## trigonal BaCoO2 (P3_121, no. 152)
r2SCAN+U (on a learned potential's structures, which DFT didn't relax again where its forces were small, with any size correction from that potential's own relaxations) results
3D O vacancy migration barrier: 0.90 eV